Compound	Symmetry	Theory	Electronic density of states at the Fermi level N(E_F) [per eV per atom]
Zr₈Co₃Zn	C222	r2SCAN	1.11
Y₅Rh₂Au	I4/mcm	r2SCAN	0.60
Mg₂Ga₃	P4/mbm	r2SCAN	0.33
Au₃InGe	P2₁/m	r2SCAN	0.35
VS₂	P6₃mc	r2SCAN+rVV10	0.13
ScGaSi	C2/m	r2SCAN	0.28
Ti₆MoAl₃	P2₁/m	r2SCAN	0.64
LaCoPdGe₂	I-4m2	r2SCAN	0.39
La₄Ru₂In	P1	r2SCAN	0.71
Cu₆Au₈Ga	R-3	r2SCAN	0.29
Y₂PtSb	Amm2	r2SCAN+rVV10	0.38
Ta5Co	Cmmm	r2SCAN	0.91
LiLaBi	P63/mmc	r2SCAN+rVV10	0.65
Ba3InP	C2/m	r2SCAN+rVV10	0.42
Ca₂NiAgN	P4/mmm	r2SCAN	0.38
CaLaCuAg	F-43m	r2SCAN	0.74